{"formula": "yttrium polyphosphate (YP3O9)", "sg": "Cc", "xc": "r2SCAN", "frequency of the strongest Raman-active phonon [1/cm]": 1197, "area percentage of the strongest Raman peak": 18, "Raman efficiency dS/dΩ of the most intense line [×10⁻⁹ per cm per sr]": 31, "total Raman scattering efficiency S [×10⁻⁹ per cm per sr]": 170, "average ion-clamped dielectric constant": 2.43}
{"formula": "L12 yttrium trialuminide", "case": "negative charge carriers (e⁻)", "xc": "r2SCAN+SOC", "remark": "The undoped crystal's own electrons and holes change the coefficient by 10 μV/K or more up to 10²¹ per cm³ at 300 K, up to 10²¹ at 600 K and up to 10²¹ at 900 K, and the second set's often at heavier doping and lower temperature too. Those values hang on the overlap, and on giving electrons and holes the same relaxation time. r2SCAN can close a real gap. HSE06 gives these bands no gap", "largest ratio of power factor to scattering time at 600 K [×10¹⁰ W/(m K² s)]": 0.011, "largest ratio of power factor to scattering time at 900 K [×10¹⁰ W/(m K² s)]": 0.16}
{"formula": "La2IrAu3Al4", "sg": "P-4m2", "xc": "r2SCAN", "formation energy [eV atom⁻¹]": -0.83}
{"formula": "Ca2Ni3AgSb4", "sg": "P-4m2", "case": "gold dopant on a silver site (Au_Ag), on 1 of 4 sublattice sites", "xc": "LDA", "remark": "doubtful: it includes the strain energy of another functional's geometry", "substitution energy E_sub [eV]": -0.26}
{"formula": "Ca2Pd3PtSn4", "sg": "P-4m2", "xc": "r2SCAN", "reflectivity at 450 nm [%]": 44, "reflectivity at 550 nm [%]": 63, "reflectivity at 633 nm [%]": 72, "reflectivity at 650 nm [%]": 72}
{"formula": "Sr4Al6MoO16", "sg": "I-4m2", "xc": "r2SCAN", "formation energy [eV atom⁻¹]": -3.19}
{"formula": "NbCoCuAl", "sg": "F-43m", "xc": "PET-OMAD-S (machine-learned potential)", "V/N [Å³/atom]": 13.2}
{"formula": "Cs2LiCaCl5", "sg": "Cmc21", "xc": "r2SCAN+SOC", "spin-orbit-induced spin splitting in the valence band [meV]": 0.00, "spin splitting of the conduction band [meV]": 0.00}
{"formula": "aluminium trifluoride (AlF3)", "sg": "Cmmm", "xc": "r2SCAN shifted to the HSE06 gap", "real part of the refractive index for E ∥ a at 589 nm": 1.33, "index of refraction along b at a wavelength of 589 nm": 1.34, "refractive index n_c at 589 nm": 1.33, "observed": "AlF3 (D0_14 type, R32): refractive index = 1.377 (at 589 nm, along c); AlF3 (R-3c): refractive index = 1.376 (at 589 nm, in the basal plane)"}
{"formula": "Hf2(CN2)N2", "sg": "P-3m1", "xc": "HSE06", "calculated E_g^dir [eV]": 3.87}
{"formula": "I4/mmm La2BiO2(101)/F-43m CdS(110) interface", "xc": "r2SCAN+rVV10", "remark": "this method failed a lab check: work of separation", "W_sep [J m-2]": 0.870}
{"formula": "GeMoSe5", "sg": "P21/c", "xc": "r2SCAN+rVV10", "calculated E_g^dir [eV]": 1.54}